Calculated properties

[PBEsol] Mg2SSe (P-4m2), +1.5% (100) biaxial strain: lowest zone-centre optic mode frequency (negative when imaginary) = 96.75 1/cm, orientation-averaged phonon thermal conductivity at 300 K = 15.65 W/m·K, lattice thermal conductivity perpendicular to the c axis at 300 K = 16.87 W/m·K, c-axis phonon thermal conductivity κ_ph at T = 300 K = 13.22 W/m·K, κ_l,avg (300 K, no isotope scattering) = 16.57 W/m·K
[PET-OMat-S (machine-learned potential)] K2MnI2Cl4 (I4/mmm): highest zone-center phonon frequency of the computed cell = 331.0 1/cm
[r2SCAN] BaIrIn4 (Pmma): real permittivity ε′ at 633 nm = -4.5, imaginary part of the relative permittivity at 633 nm = 29
[r²SCAN with HSE06 band edges] Ag2BeGeS4 (I-4), Be on the Ge site (BeGe), optimal growth conditions for forming the defect (remark: further charges may be stable): energy of formation for net charge +2 with the electron chemical potential at the VBM = 2.39 eV, energy of formation for net charge 0 with the electron chemical potential at the VBM = 1.96 eV, energy of formation for net charge -2 with the electron chemical potential at the VBM = 3.62 eV
[HSE06] Co3Pt2Ni4, (100) film, about 11 Å thick (on the ordered crystal's own axes), with Ru for the outermost Ni: magnetization M = 1.29 μB/atom
[r²SCAN+D3(BJ)] Zn3InAlSe6 (R3), neutral Zn vacancy (VZn), 33-atom simulation cell, with respect to the elemental phases: defect formation energy = 2.60 eV
[r²SCAN+rVV10] Tl2HfSnTe4 (P2/m): total DOS at the Fermi energy calculated with SOC = 0.02 per eV per atom
[SevenNet-l3i5 (machine-learned potential)] CdZn5Se4Te2 (P31m): enthalpy of formation = -0.61 eV atom⁻¹
[r2SCAN] Ga2CS (I-42d): calculated E_gap = 2.05 eV
[r2SCAN] Cs2CO3 (P21/c): DOS effective mass m_d* of the conduction band = 0.56 m_e, 300 K effective density of conduction-band states N_C = 1.1e+19 cm^-3, energy distance from the lowest conduction band to the next = 0.94 eV, hole eff. mass = 28 m_e, m_dh* = 23 m_e, effective density of states in the valence band at 300 K = 2.7e+21 cm^-3
[SCAN+rVV10] Pt3Sn2SeS9 (Cm), free-standing 2D crystal, 2-layer stack (remark: doubtful): conduction band minimum below the vacuum level = 4.83 eV
[optPBE-vdW] ZrAu2Al (Fm-3m): average electron speed at the Fermi level = 6.890 10⁵ m/s